Calculated properties

[GGA-PBEsol] B4PN3 in Cm: mean distance from N to its 4 nearest neighbours = 1.636 Å, mean distance from P to its 4 nearest neighbours = 1.822 Å